At the r2SCAN+rVV10 level, Ba9Y2Si6O24 (#148) shows a theoretical band-gap energy of 5.31 eV.
According to HSE06, rhombohedral holmium oxyfluoride has a theoretical band-gap energy of 6.26 eV.